Formula & Symmetry & Functional & Result \\
\hline
α-sodium aluminate & - & r²SCAN & cell volume V (hexagonal axes, Z = 3) 112.7 Å³ \\
Zn₂NiCo & P4/mmm, no. 123 & HSE & cell volume 49.91 Å³; number of atoms in the cell 4; volume per atom 12.48 Å³ \\
C₁₃H₁₂N₄O₂S₂ & P1̄, no. 2 & r2SCAN+rVV10 & volume of the conventional unit cell 653.4 Å³; number of formula units Z 2 \\
AlMo₂W & Ama2, no. 40 & GGA-PBEsol & unit-cell volume 240.2 Å³; number of formula units Z 4; volume per atom 15.01 Å³ \\
ReWV₆ & Pm3̄, no. 200 & r²SCAN & volume of the unit cell (Z = 1) 111.4 Å³ \\
Sr2GeS4 & Fddd & HSE & conventional cell volume (Z = 8) 1566 Å³ \\
WV₄Zr & F4̄3m, no. 216 & HSE & unit cell volume 359.0 Å³; number of formula units Z 4 \\
Pt₂CaSr₃ & P4̄m2, no. 115 & r2SCAN+rVV10 & cell volume V 187.4 Å³; number of atoms in the cell 6 \\
Cs₂GeCl₄Br₂ & I4/mmm, no. 139 & HSE & cell volume V 606.6 Å³; number of formula units Z 2; volume per atom 33.70 Å³ \\
Sr2CrF6 & I4/mmm & r2SCAN+U & cell volume 252.5 Å³; number of formula units Z 2 \\
V₂TaN₃ & R32, no. 155 & GGA-PBEsol & cell volume (hexagonal axes) 165.4 Å³; number of atoms in the cell 18 \\
Al₂Ag₄TiSc & P4/mmm, no. 123 & HSE & unit-cell volume 137.1 Å³; number of atoms in the cell 8; volume per atom 17.14 Å³ \\
In₃P₂Sb & P3m1, no. 156 & revPBE+D3(BJ) & unit-cell volume (Z = 1) 171.2 Å³; volume per atom 28.54 Å³ \\
titanium dioxide (TiO₂) & P6₂22, no. 180 & PBE+U & volume of the conventional unit cell (Z = 3) 188.7 Å³ \\
C₁₄H₂₆CdN₂O₁₄S₂ & P1̄, no. 2 & r2SCAN+rVV10 & cell volume V (Z = 1) 549.9 Å³; volume per atom 9.320 Å³ \\
PtHfO₄ & Cmmm, no. 65 & SevenNet-l3i5 (machine-learned potential) & unit cell volume (Z = 2) 144.9 Å³ \\